First-principles data

At the PBEsol + spin-orbit coupling level, the strontium magnesium iridium silicide SrMgIr2Si [P4/nmm] shows a Tc (μ* = 0.10) of 0.00 K and a Tc (μ* = 0.16) of 0.00 K.
At the r²SCAN level, Ti3C2O [C2/m] shows a Tc (μ* = 0.10) of 1.4 K and a Tc (μ* = 0.16) of 0.15 K.
According to PBEsol + spin-orbit coupling, YScAu4 intermetallic [P4/mmm] has a Tc (μ* = 0.10) of 0.00 K and a Tc (μ* = 0.16) of 0.00 K.
At the GGA-PBEsol level, Nb7As4 [C2/m] shows a Tc (μ* = 0.10) of 3.9 K and a Tc (μ* = 0.16) of 1.6 K.
At the r²SCAN level, Y2Ni2Sn [Immm] shows a Tc (μ* = 0.10) of 0.60 K and a Tc (μ* = 0.16) of 0.00 K.